Simulation summary

formula & space group & theory & result \\
\hline
Al$_{3}$MoC$_{4}$ & R$\bar{3}$m & HSE03 & unit cell volume (hexagonal axes) 232.7 Å³; number of formula units Z 3 \\
Na$_{2}$Sr$_{3}$NpS$_{6}$ & C2/m & r2SCAN+rVV10 & unit cell volume (24 atoms) 595.7 Å³; volume per atom 24.82 Å³ \\